TlCu6O8I in Fm-3m; r2SCAN meta-GGA; cell volume V: 787.2 Å³; number of atoms in the cell: 64
SnGe2SiO8 in Cmm2; rigid-ion Morse (force field); cell volume V: 233.6 Å³; number of formula units Z: 2; volume per atom: 9.732 Å³
stannite Cu2HgSnSe4 in I-42m; DFT (PBEsol); cell volume V (Z = 2): 386.2 Å³
HfFeCo in Imma; r2SCAN meta-GGA; cell volume V: 168.8 Å³; number of formula units Z: 4; volume per atom: 14.07 Å³